DFT results

When AlIn3As3Sb on AlGa3Sb4 at +0% strain, cation first is calculated with PBE (remark: positive if it keeps its carrier in the second material), the valence-band offset ΔEv is 0.348 eV and the CB offset is -0.546 eV.

We ran PBE on the cation-first junction between AlGaAs2 and underlying Ga4As3Sb held at +0% strain (remark: positive if it keeps its carrier in the second material) and found that its valence-band offset ΔEv is 0.386 eV and its CB offset is 0.499 eV.